r2SCAN+rVV10 gives cubic BiBa3As3 (#198) a cell volume V of 959.3 Å³ and a number of atoms in the cell of 28.
GGA-PBEsol predicts that TlCl (Cmcm) has a cell volume (8 atoms) of 232.3 Å³.
r²SCAN predicts that CsAgH2 (R-3c) has a volume of the conventional unit cell (hexagonal axes, Z = 18) of 1707 Å³.
r²SCAN predicts that tetragonal Al2Zn2Ir5NaAs (#129) has a unit cell volume (22 atoms) of 331.5 Å³.
r²SCAN gives Sc3Ru2GaGe2 (Cmcm) a unit cell volume of 572.5 Å³, a number of formula units Z of 4 and a volume per atom of 17.89 Å³.
r²SCAN gives Ru (Fm-3m) a unit cell volume (4 atoms) of 54.46 Å³ and a volume per atom of 13.61 Å³.
SevenNet-l3i5 (machine-learned potential) gives Hf3SiO8 (P2/m) a conventional cell volume (Z = 1) of 138.2 Å³.
PET-MAD-S 1.6 (machine-learned potential) gives monoclinic PNbS5 (#6) (remark: doubtful: it relaxed to a cell whose proportions differ from the given one's by over 8%) a volume of the conventional unit cell of 192.1 Å³ and a number of formula units Z of 1.
GGA-PBEsol predicts that cubic MoVTa2 (#225) has a unit cell volume (16 atoms) of 254.6 Å³ and a volume per atom of 15.91 Å³.
GGA-PBE gives tetragonal TaTiFeO6 (#113) a cell volume V (Z = 2) of 199.3 Å³ and a volume per atom of 11.07 Å³.
SevenNet-l3i5+D3(BJ) (machine-learned potential) predicts that BaAgBi (P63/mmc) has a unit cell volume (Z = 2) of 194.6 Å³.
r²SCAN gives rhombohedral Mo5N4 (#160) a volume of the conventional unit cell (hexagonal axes) of 1155 Å³, a number of atoms in the cell of 108 and a volume per atom of 10.69 Å³.
MACE-MPA-0 (machine-learned potential) gives monoclinic TiHfSi4 (#6) a volume of the conventional unit cell of 91.36 Å³, a number of formula units Z of 1 and a volume per atom of 15.23 Å³.
r²SCAN predicts that cubic YTe (#216) has a conventional cell volume of 320.4 Å³, a number of atoms in the cell of 8 and a volume per atom of 40.05 Å³.
r2SCANh gives monoclinic Ta4PbO11 (#13) a cell volume (Z = 2) of 406.4 Å³.
MACE-MPA-0 (machine-learned potential) gives orthorhombic TiWO4 (#31) (remark: doubtful: it relaxed to a cell whose proportions differ from the given one's by over 8%) a volume of the unit cell (12 atoms) of 139.1 Å³.